Computed values

compound & symmetry & case & theory & result \\
\hline
CdBeTe2 & Cm & holes & HSE06 + spin-orbit coupling & max. power factor/τ (Seebeck magnitude ≥ 100 μV/K, T = 300 K) 3.2 ×10¹⁰ W/(m K² s); max. power factor/τ (Seebeck magnitude ≥ 100 μV/K, T = 600 K) 15 ×10¹⁰ W/(m K² s) \\
Tl6SeI4 (thallium selenoiodide) & P4/mnc & - & r²SCAN+rVV10 shifted to the HSE06 gap & refractive index for 589 nm light polarised normal to the c axis 2.96; index of refraction for c-polarized light (589 nm) 3.26 \\